Computed values

| Formula | Symmetry | Functional | Remark | Total magnetic moment [μB per formula unit] |
|---|---|---|---|---|
| As2FeGaO6 | R3 | PBEsol | another spin order may be lower | 5.0 |